Ta6NbRu3 (P21/m) by DFT (r2SCAN) => average Bader volume per Ta atom 15.5 Å³, average Bader volume per Nb atom 15.7 Å³, average Bader volume per Ru atom 18.9 Å³
trigonal Cs1 Fe1 O8 S2 (P-3m1, #164) by r²SCAN+U => average Bader volume per Cs atom 35.7 Å³, average Bader volume per Fe atom 7.4 Å³, average Bader volume per S atom 3.5 Å³, average Bader volume per O atom 16.3 Å³
cubic Co1 Ga1 Nb6 (Pm-3, #200) by DFT (r2SCAN) => average Bader volume per Nb atom 16.6 Å³, average Bader volume per Co atom 16.4 Å³, average Bader volume per Ga atom 17.7 Å³
orthorhombic Ba1 Cu3 In1 S4 (Ama2, #40) by DFT (r2SCAN) => average Bader volume per Ba atom 25.4 Å³, average Bader volume per Cu atom 14.2 Å³, average Bader volume per In atom 18.6 Å³, average Bader volume per S atom 25.7 Å³
orthorhombic Ba4 Ga1 Pd3 (Pmm2, #25) by DFT (r2SCAN) => average Bader volume per Ba atom 31.3 Å³, average Bader volume per Pd atom 33.7 Å³, average Bader volume per Ga atom 32.1 Å³
KPH4 (Cmcm) by DFT (r2SCAN) => average Bader volume per K atom 23.8 Å³, average Bader volume per P atom 34.0 Å³, average Bader volume per H atom 11.1 Å³
RbCl2F7 (P-1) by DFT (r2SCAN) => average Bader volume per Rb atom 26.3 Å³, average Bader volume per Cl atom 14.8 Å³, average Bader volume per F atom 15.2 Å³
tetragonal Al1 Mn1 Ni2 (P4/mmm, #123) by DFT (r2SCAN) => average Bader volume per Ni atom 15.2 Å³, average Bader volume per Mn atom 11.0 Å³, average Bader volume per Al atom 6.5 Å³
Th2CP (R-3m) by DFT (r2SCAN) => average Bader volume per Th atom 21.8 Å³, average Bader volume per C atom 18.9 Å³, average Bader volume per P atom 26.7 Å³
tetragonal Ga1 Ge1 Sn2 (I-42d, #122) by DFT (r2SCAN) => average Bader volume per Ga atom 24.6 Å³, average Bader volume per Sn atom 31.5 Å³, average Bader volume per Ge atom 28.3 Å³
hexagonal In3 Mn1 Y8 (P63mc, #186) by DFT (r2SCAN) => average Bader volume per Y atom 20.6 Å³, average Bader volume per Mn atom 40.5 Å³, average Bader volume per In atom 44.4 Å³
ZrZnGe (Pnma) by DFT (r2SCAN) => average Bader volume per Zr atom 15.6 Å³, average Bader volume per Zn atom 14.9 Å³, average Bader volume per Ge atom 20.7 Å³
rhombohedral Co3 Cr1 Mg2 S8 (R-3m, #166) by DFT (r2SCAN) => average Bader volume per Mg atom 6.3 Å³, average Bader volume per Co atom 9.5 Å³, average Bader volume per Cr atom 9.6 Å³, average Bader volume per S atom 23.7 Å³
orthorhombic Ir5 Pt1 W2 (Amm2, #38) by DFT (r2SCAN) => average Bader volume per W atom 12.1 Å³, average Bader volume per Ir atom 15.4 Å³, average Bader volume per Pt atom 15.5 Å³
orthorhombic Ga1 Nb6 Sn1 (Amm2, #38) by DFT (r2SCAN) => average Bader volume per Nb atom 17.2 Å³, average Bader volume per Ga atom 18.4 Å³, average Bader volume per Sn atom 22.3 Å³
rhombohedral Ni1 O24 P6 Sb2 Ti3 (R3, #146) by r²SCAN+U => average Bader volume per Ni atom 8.9 Å³, average Bader volume per Ti atom 7.8 Å³, average Bader volume per Sb atom 22.2 Å³, average Bader volume per P atom 2.8 Å³, average Bader volume per O atom 15.8 Å³
triclinic C16H12N2O4PbS (P-1, #2) by r²SCAN+rVV10 => average Bader volume per N atom 13.7 Å³, average Bader volume per H atom 6.0 Å³, average Bader volume per Pb atom 22.5 Å³, average Bader volume per C atom 9.1 Å³, average Bader volume per O atom 16.3 Å³, average Bader volume per S atom 24.6 Å³
tetragonal Ni1 O6 Pt1 Sb1 (P42nm, #102) by r²SCAN+U => average Bader volume per Ni atom 8.3 Å³, average Bader volume per Pt atom 11.8 Å³, average Bader volume per Sb atom 9.2 Å³, average Bader volume per O atom 11.5 Å³
monoclinic Cs2 O12 U1 W3 (P2/m, #10) by r²SCAN+U => average Bader volume per Cs atom 37.7 Å³, average Bader volume per U atom 15.6 Å³, average Bader volume per W atom 8.8 Å³, average Bader volume per O atom 14.8 Å³
monoclinic La2 Se4 Zn1 (P21/m, #11) by r²SCAN+rVV10 => average Bader volume per La atom 22.0 Å³, average Bader volume per Zn atom 13.2 Å³, average Bader volume per Se atom 31.7 Å³
triclinic lanthanum titanium oxynitride (LaTiO2N) (P1, #1) by DFT (r2SCAN) => average Bader volume per La atom 17.7 Å³, average Bader volume per Ti atom 6.9 Å³, average Bader volume per O atom 12.1 Å³, average Bader volume per N atom 12.8 Å³
monoclinic indium selenide bromide (InSeBr) (P21/c, #14) by r²SCAN+rVV10 => average Bader volume per In atom 17.0 Å³, average Bader volume per Se atom 33.2 Å³, average Bader volume per Br atom 35.0 Å³
RbYP4O12 (P21/c) by DFT (r2SCAN) => average Bader volume per Rb atom 26.9 Å³, average Bader volume per Y atom 12.1 Å³, average Bader volume per P atom 2.9 Å³, average Bader volume per O atom 15.6 Å³
rhombohedral Al1 Ba1 Mg2 Zn4 (R-3m, #166) by DFT (r2SCAN) => average Bader volume per Ba atom 31.2 Å³, average Bader volume per Mg atom 8.0 Å³, average Bader volume per Zn atom 27.5 Å³, average Bader volume per Al atom 17.7 Å³
tetragonal Ag2 Ca1 O12 P4 (P4/nbm, #125) by DFT (r2SCAN) => average Bader volume per Ag atom 18.6 Å³, average Bader volume per Ca atom 11.9 Å³, average Bader volume per P atom 2.9 Å³, average Bader volume per O atom 14.7 Å³
cubic Mn3 Ni1 (Fm-3m, #225) by DFT (r2SCAN) => average Bader volume per Mn atom 12.8 Å³, average Bader volume per Ni atom 14.8 Å³
Ti3Zn2Ga (Cmmm) by DFT (r2SCAN) => average Bader volume per Ti atom 12.1 Å³, average Bader volume per Zn atom 18.2 Å³, average Bader volume per Ga atom 20.2 Å³
tetragonal Ag1 Au3 Ca2 Ga4 (P-4m2, #115) by DFT (r2SCAN) => average Bader volume per Ca atom 14.6 Å³, average Bader volume per Ag atom 21.6 Å³, average Bader volume per Au atom 27.7 Å³, average Bader volume per Ga atom 17.1 Å³
rhombohedral scandium hydroxide (Sc(OH)3) (R-3, #148) by DFT (r2SCAN) => average Bader volume per Sc atom 8.5 Å³, average Bader volume per O atom 15.4 Å³, average Bader volume per H atom 1.7 Å³
triclinic C14H10CdN6S2 (P-1, #2) by r²SCAN+rVV10 => average Bader volume per Cd atom 15.7 Å³, average Bader volume per C atom 9.9 Å³, average Bader volume per N atom 16.3 Å³, average Bader volume per H atom 6.3 Å³, average Bader volume per S atom 30.2 Å³
cubic Ni4 Rh1 Zr1 (F-43m, #216) by DFT (r2SCAN) => average Bader volume per Zr atom 12.2 Å³, average Bader volume per Ni atom 11.6 Å³, average Bader volume per Rh atom 17.1 Å³
tetragonal Bi1 Ga1 In1 (I4mm, #107) by r²SCAN+rVV10 => average Bader volume per In atom 24.8 Å³, average Bader volume per Ga atom 21.0 Å³, average Bader volume per Bi atom 30.2 Å³